Simulation summary

LaBi3Mn4O12 [Pm, monoclinic] | r²SCAN | energy above hull: 40 meV/atom | cohesive energy: 4.89 eV/atom | states at Fermi level: 0.12 per eV per atom | unenhanced Sommerfeld coefficient: 5.8 mJ/(mol K²) | density: 8.20 g/cm³ | formation energy with spin-orbit coupling: -1.923 eV/atom